## LaNiGe (space group P4/nmm, no. 129), (100) slab, d$_{slab}$ = 4.2 Å
PBEsol+DMFT results
electronic heat capacity coefficient γ: 11.628 mJ/(mol K²)